[r2SCAN meta-GGA] MnCoNiGe (F-43m, No. 216): shear modulus = 84.4 GPa, E = 218 GPa, Poisson's ratio ν = 0.29, mass density = 8.43 g/cc, bulk modulus = 176 GPa, universal anisotropy index (5G_V/GR + KV/KR − 6) = 0.92
[r2SCAN meta-GGA] FeNiAl2 (Fm-3m, No. 225): shear modulus = 106 GPa, E = 257 GPa, Poisson's ratio ν = 0.21, mass density = 5.91 g/cc, bulk modulus = 150 GPa, universal anisotropy index (5G_V/GR + KV/KR − 6) = 0.58
[r2SCAN meta-GGA] CaPd5 (P6/mmm, No. 191): shear modulus = 53 GPa, E = 139 GPa
[r2SCAN meta-GGA] V3Mn4Al (Im-3m): shear modulus = 84 GPa, E = 199 GPa